DFT results

1. PdCo2AuIn6 (Pm): PBEsol+DMFT coefficient of the T-linear term in the electronic heat capacity 15.23 mJ/(mol K²)
2. tetragonal NbHfPbBaO6 (P42/mmc, No. 131): PBEsol+DMFT coefficient of the T-linear term in the electronic heat capacity 11.80 mJ/(mol K²)
3. hexagonal Ti-In compound Ti2In (P63/mmc, No. 194): PBEsol+DMFT coefficient of the T-linear term in the electronic heat capacity 16.644 mJ/(mol K²)
4. Ir3Co5 (Pmm2): PBEsol+DMFT coefficient of the T-linear term in the electronic heat capacity 75.792 mJ/(mol K²)
5. tetragonal Nb-Mo-Al compound NbMoAl6 (P4/mmm, No. 123): PBEsol+DMFT coefficient of the T-linear term in the electronic heat capacity 12.816 mJ/(mol K²)
6. Ti2AgAl3 (Cmmm): PBEsol+DMFT coefficient of the T-linear term in the electronic heat capacity 9.888 mJ/(mol K²)
7. orthorhombic Co2Ge (cobalt germanide) (Pnma, No. 62), -1.6% strain applied along the [010] axis: PBEsol+DMFT coefficient of the T-linear term in the electronic heat capacity 17.340 mJ/(mol K²)
8. cubic Sc-Ti-Al compound ScTiAl6 (Fm-3m, No. 225): PBEsol+DMFT coefficient of the T-linear term in the electronic heat capacity 7.136 mJ/(mol K²)